Task: estimate the r²SCAN result for the (211) surface of WMo3 [Fm-3m].
Answer: surface formation energy 3.27 J m-2

Task: estimate the r²SCAN result for the (11-20) surface of BaAuGa<sub>2</sub> [R-3m, no. 166] (slab thickness = 8.8 Å).
Answer: surface formation energy 0.64 J m-2

Q: What does r²SCAN give for the (100) surface of TaFeSn [F-43m, no. 216]?
A: The surface formation energy is 2.00 J m-2.

Q: What does r2SCAN+rVV10 give for the (001) surface of HgIn2Te4 [I-42m] (remark: may be polar)?
A: The surface formation energy is 0.48 J m-2.

Task: estimate the r²SCAN result for the (210) surface of Cu<sub>2</sub>B<sub>2</sub>Te<sub>3</sub>S [C2, no. 5].
Answer: surface formation energy 0.36 J m-2

Q: What does r²SCAN give for the (010) surface of Ba3MgO4 [Amm2] (remark: perhaps lowered by a distortion)?
A: The surface formation energy is 0.45 J m-2.

Task: estimate the r²SCAN result for the (001) surface of CsRbLuGaO4 [Pca21].
Answer: surface formation energy 0.92 J m-2

Task: estimate the r²SCAN result for the (10-2) surface of Na<sub>3</sub>GaS<sub>3</sub> [P2<sub>1</sub>/c, no. 14] (outermost layer Na, subsurface Na and 2 S).
Answer: surface formation energy 0.38 J m-2

Q: What does r²SCAN give for the (-111) surface of Ni7PdSi8 [P-1] (no spin)?
A: The surface formation energy is 1.65 J m-2.

Task: estimate the LDA result for the (110) surface of MoIr<sub>3</sub>Al<sub>2</sub> [P4/mmm, no. 123] (slab thickness = 8.1 Å) (remark: doubtful: it includes the strain energy of another functional's geometry).
Answer: surface formation energy 2.96 J m-2

Q: What does r²SCAN give for the (0001) surface of Ta<sub>2</sub>CH [P3m1, no. 156]?
A: The surface formation energy is 1.99 J m-2.

Task: estimate the r²SCAN result for the (210) surface of Ba<sub>2</sub>PbTiO<sub>6</sub> [Fm-3m, no. 225].
Answer: surface formation energy 0.98 J m-2

Task: estimate the r²SCAN result for the (110) surface of Mn<sub>4</sub>Fe<sub>3</sub>Al [Fmmm, no. 69].
Answer: surface formation energy 2.12 J m-2

Q: What does r2SCAN+D4 give for the (100) surface of diarsenic triselenide (As<sub>2</sub>Se<sub>3</sub>) [Pnma, no. 62]?
A: The surface formation energy is 0.18 J m-2.

Q: What does r2SCAN+rVV10 give for the (103) surface of MoCr2Mn2 [I4/mmm]?
A: The surface formation energy is 2.58 J m-2.

Task: estimate the r²SCAN result for the (110) surface of Ta2Ge [I4/mmm].
Answer: surface formation energy 1.97 J m-2

Q: What does r²SCAN give for the (011) surface of Y<sub>3</sub>VO<sub>7</sub> [C222<sub>1</sub>, no. 20] (outermost layer O, subsurface O, O and 3 O)?
A: The surface formation energy is 0.81 J m-2.

Task: estimate the r²SCAN result for the (010) surface of UO3 [Pnma] (another cut).
Answer: surface formation energy 0.93 J m-2

Q: What does r²SCAN give for the (110) surface of Mg4RhNi [P4/mmm] (4.4 Å film)?
A: The surface formation energy is 1.25 J m-2.

Task: estimate the r²SCAN result for the (101) surface of NaCoGa6 [P4/mmm] (no spin).
Answer: surface formation energy 0.82 J m-2

Task: estimate the r²SCAN result for the (001) surface of Ca<sub>4</sub>InGe<sub>4</sub> [C2/c, no. 15] (outermost layer half a layer of In, subsurface Ca).
Answer: surface formation energy 0.87 J m-2

Task: estimate the r²SCAN result for the (332) surface of Sm<sub>3</sub>Au<sub>3</sub>Bi<sub>4</sub> [I-43d, no. 220].
Answer: surface formation energy 0.84 J m-2

Task: estimate the r²SCAN result for the (110) surface of Zr<sub>6</sub>In<sub>2</sub>C [Fm-3m, no. 225].
Answer: surface formation energy 1.60 J m-2

Q: What does r2SCAN+rVV10 give for the (011) surface of BaIrAl<sub>3</sub> [Imma, no. 74]?
A: The surface formation energy is 1.40 J m-2.

Task: estimate the r²SCAN result for the (100) surface of Cu<sub>3</sub>Rh<sub>2</sub>Ir<sub>6</sub>PS<sub>16</sub> [I-42m, no. 121].
Answer: surface formation energy 0.74 J m-2

Task: estimate the r²SCAN result for the (041) surface of GdReB<sub>4</sub> [Pbam, no. 55] (outermost layer 2 B, subsurface GdReB<sub>2</sub>).
Answer: surface formation energy 2.35 J m-2

Q: What does r²SCAN give for the (110) surface of Sc<sub>3</sub>RhC<sub>4</sub> [C2/m, no. 12] (outermost layer C, subsurface Sc, C and Sc)?
A: The surface formation energy is 1.56 J m-2.

Task: estimate the r²SCAN result for the (100) surface of orthorhombic zinc germanium dinitride (outermost layer ZnGeN<sub>2</sub>, subsurface ZnGeN<sub>2</sub>).
Answer: surface formation energy 1.84 J m-2

Task: estimate the r²SCAN result for the (021) surface of LaGeH [Cmcm].
Answer: surface formation energy 0.91 J m-2

Q: What does r²SCAN give for the (021) surface of NaInSnO<sub>4</sub> [P2<sub>1</sub>/c, no. 14]?
A: The surface formation energy is 1.27 J m-2.

Q: What does r²SCAN give for the (201) surface of Mg<sub>4</sub>Hg<sub>2</sub>Si [P4/mmm, no. 123]?
A: The surface formation energy is 0.74 J m-2.

Task: estimate the PET-OMAD-S (machine-learned potential) result for the (0001) surface of Pt<sub>6</sub>Ga<sub>8</sub>Ge [R-3, no. 148] (slab thickness = 10.5 Å).
Answer: surface formation energy 1.11 J m-2